Simulation summary

r2SCAN+U run on NiCo2SiO4 [#8], T/K = 300 finished: upper cut-off frequency enclosing 50% of the integrated spectral thermal conductivity κ(ω) = 65 1/cm, upper cut-off frequency enclosing 90% of the integrated spectral thermal conductivity κ(ω) = 147 1/cm
r2SCAN+rVV10 run on Sr2GeSe2S2 [Ama2], at 300 K finished: upper cut-off frequency enclosing 50% of the integrated spectral thermal conductivity κ(ω) = 32 1/cm, upper cut-off frequency enclosing 90% of the integrated spectral thermal conductivity κ(ω) = 99 1/cm
r²SCAN run on Ca2ScVO6 [#14], T/K = 300 finished: upper cut-off frequency enclosing 50% of the integrated spectral thermal conductivity κ(ω) = 104 1/cm, upper cut-off frequency enclosing 90% of the integrated spectral thermal conductivity κ(ω) = 303 1/cm
r2SCAN+U run on BaNiF4 [Cmc21], at 300 K finished: upper cut-off frequency enclosing 50% of the integrated spectral thermal conductivity κ(ω) = 38 1/cm, upper cut-off frequency enclosing 90% of the integrated spectral thermal conductivity κ(ω) = 177 1/cm
r²SCAN run on BaC2O2N2 [#167], T/K = 300 finished: upper cut-off frequency enclosing 50% of the integrated spectral thermal conductivity κ(ω) = 42 1/cm, upper cut-off frequency enclosing 90% of the integrated spectral thermal conductivity κ(ω) = 103 1/cm
r2SCAN+rVV10 run on BaMg2Sb2 [#139], T/K = 300 finished: upper cut-off frequency enclosing 50% of the integrated spectral thermal conductivity κ(ω) = 52 1/cm, upper cut-off frequency enclosing 90% of the integrated spectral thermal conductivity κ(ω) = 245 1/cm
r²SCAN run on SrSnV2O8 [#15], T/K = 600 finished: upper cut-off frequency enclosing 50% of the integrated spectral thermal conductivity κ(ω) = 57 1/cm, upper cut-off frequency enclosing 90% of the integrated spectral thermal conductivity κ(ω) = 735 1/cm
r²SCAN run on Rb2Pd3S4 [#69], T/K = 300 finished: upper cut-off frequency enclosing 50% of the integrated spectral thermal conductivity κ(ω) = 85 1/cm, upper cut-off frequency enclosing 90% of the integrated spectral thermal conductivity κ(ω) = 155 1/cm
r2SCAN+rVV10 run on GaS [C2/m], at 600 K finished: upper cut-off frequency enclosing 50% of the integrated spectral thermal conductivity κ(ω) = 58 1/cm, upper cut-off frequency enclosing 90% of the integrated spectral thermal conductivity κ(ω) = 121 1/cm
r2SCAN+rVV10 run on CsSb2S4 [#2], T/K = 300 finished: upper cut-off frequency enclosing 50% of the integrated spectral thermal conductivity κ(ω) = 26 1/cm, upper cut-off frequency enclosing 90% of the integrated spectral thermal conductivity κ(ω) = 88 1/cm
r²SCAN run on Ce4O4S3 [#55], T/K = 300 finished: upper cut-off frequency enclosing 50% of the integrated spectral thermal conductivity κ(ω) = 48 1/cm, upper cut-off frequency enclosing 90% of the integrated spectral thermal conductivity κ(ω) = 128 1/cm
r2SCAN+rVV10 run on InSnTe [R-3m], at 600 K finished: upper cut-off frequency enclosing 50% of the integrated spectral thermal conductivity κ(ω) = 27 1/cm, upper cut-off frequency enclosing 90% of the integrated spectral thermal conductivity κ(ω) = 56 1/cm
r²SCAN run on zinc-blende Ge0.5Si0.5, T/K = 600 finished: upper cut-off frequency enclosing 50% of the integrated spectral thermal conductivity κ(ω) = 76 1/cm, upper cut-off frequency enclosing 90% of the integrated spectral thermal conductivity κ(ω) = 133 1/cm
r2SCAN+U run on pyrochlore Y2Mn2O7, T/K = 600 finished: upper cut-off frequency enclosing 50% of the integrated spectral thermal conductivity κ(ω) = 70 1/cm, upper cut-off frequency enclosing 90% of the integrated spectral thermal conductivity κ(ω) = 323 1/cm
r2SCAN+U run on SrLaCoO4 [#63], T/K = 300 finished: upper cut-off frequency enclosing 50% of the integrated spectral thermal conductivity κ(ω) = 71 1/cm, upper cut-off frequency enclosing 90% of the integrated spectral thermal conductivity κ(ω) = 291 1/cm
r2SCAN+U run on delafossite AgCrO2, T/K = 600 finished: upper cut-off frequency enclosing 50% of the integrated spectral thermal conductivity κ(ω) = 148 1/cm, upper cut-off frequency enclosing 90% of the integrated spectral thermal conductivity κ(ω) = 327 1/cm